Calculated properties

compound  space group  system  functional  remark  result
Ti8MoSi3C3  P1  close pair  optPBE-vdW  doubtful: it includes the strain energy of another functional's geometry  interaction energy of the pair (negative for attraction) 0.029 eV
Be2(BO3)(OH)·H2O  P1  -  r2SCAN+rVV10  without LO-TO splitting  highest zone-center phonon frequency 3615 cm-1
MnPd3O6  Cmmm  -  r2SCAN+U  -  shear modulus 68.2 GPa; Young's modulus 184 GPa; Poisson ratio 0.35; density 6.99 g/cm³; hydrostatic bulk modulus 197 GPa; universal anisotropy index 1.2
Sr2PdAu4Ge3  P-4m2  -  r²SCAN  -  reflectance (450 nm) 58 %; reflectance (550 nm) 52 %; reflectance (633 nm) 52 %; reflectance (650 nm) 51 %
La5InTe4  I4/m  -  r2SCAN+rVV10  -  bulk modulus 56 GPa
La2Pd2Sn  Immm  -  BEEF-vdW  -  density of states within about 0.2 eV of the Fermi level 0.423 states/eV per atom
CaCo2SiC  Cmcm  -  r²SCAN  -  interband ε2 (3 eV) 13; interband ε2 (5 eV) 5.2
K2TcN3  Cmcm  -  r²SCAN  -  mean Bader charge (K) 0.83 e; mean Bader charge (Tc) 1.97 e; mean Bader charge (N) -1.21 e
TaCoNiAl  F-43m  1 + 1 superlattice  GGA-PBEsol  -  bulk modulus 218 GPa
Zr4NiGe  I422  -  GGA-PBEsol  -  density of states within about 0.4 eV of the Fermi level 1.094 states/eV per atom
MgIn2SnO6  R3  at 600 K  r²SCAN  -  lattice thermal conductivity (a) 5.0 W/(m K); lattice thermal conductivity (b) 5.0 W/(m K); lattice thermal conductivity (c) 5.0 W/(m K)
Ni3AuAl2  P4/mmm  -  r²SCAN  -  mean Bader basin volume (Ni) 15.3 Å³; mean Bader basin volume (Au) 17.6 Å³; mean Bader basin volume (Al) 5.6 Å³
K2MoCl4Br2  C2/m  -  HISS  -  computed band gap 2.2 eV
BaRh3Cu2  P6/mmm  -  r²SCAN  -  width of hyperbolic range 0.00 eV; mean interband ε2 from 800 to 2500 nm 50
Rb3VO2S2  Fmm2  -  r2SCAN+rVV10  -  field gradient Vzz (V) -3.05 ×10²¹ V/m²; field gradient's asymmetry (V) 0.70; quadrupole coupling size (V) 3.84 MHz; highest NQR line (V) 0.779 MHz; field gradient Vzz (O) -1.97 ×10²¹ V/m²; field gradient's asymmetry (O) 0.58
TlPr3O6  Ia-3  -  r²SCAN  -  density 6.97 g/cm³; energy above competing phases 70 meV/atom